Computed values

RbBaPuO$_4$ (I4mm) by r²SCAN+U -> highest spin moment in any atom-centred sphere 2.70 μ_B
MnIrPd6 (Fm-3m) by r²SCAN -> highest spin moment in any atom-centred sphere 4.27 μ_B